Task: estimate the HSE06 with spin–orbit coupling result for p-type carriers in ZrP2 (space group Pnma).
Answer: Seebeck coefficient (1e+18 cm⁻³ doping, 600 K) -4 μV K⁻¹, Seebeck coefficient (1e+19 cm⁻³ doping, 600 K) -4 μV K⁻¹ and Seebeck coefficient (1e+21 cm⁻³ doping, 600 K) 0 μV K⁻¹

Task: estimate the DFT-HSE06 result for electrons as charge carriers in TbH3 (space group P-3c1).
Answer: Seebeck coefficient (1e+18 cm⁻³ doping, 600 K) -102 μV K⁻¹, Seebeck coefficient (1e+19 cm⁻³ doping, 600 K) -260 μV K⁻¹ and Seebeck coefficient (1e+20 cm⁻³ doping, 600 K) -107 μV K⁻¹

Task: estimate the HSE06 with spin–orbit coupling result for electrons as charge carriers in BaAl(BO3)F2 (space group P6_3/m).
Answer: Seebeck coefficient (1e+18 cm⁻³ doping, 600 K) -480 μV K⁻¹, Seebeck coefficient (1e+19 cm⁻³ doping, 600 K) -285 μV K⁻¹ and Seebeck coefficient (1e+20 cm⁻³ doping, 600 K) -116 μV K⁻¹

Q: What does HSE06 with spin–orbit coupling give for p-type carriers in CaCO3 (space group P321)?
A: The Seebeck coefficient (1e+18 cm⁻³ doping, 600 K) is 834 μV K⁻¹, the Seebeck coefficient (1e+19 cm⁻³ doping, 600 K) is 635 μV K⁻¹, the Seebeck coefficient (1e+20 cm⁻³ doping, 600 K) is 437 μV K⁻¹ and the Seebeck coefficient (1e+21 cm⁻³ doping, 600 K) is 241 μV K⁻¹.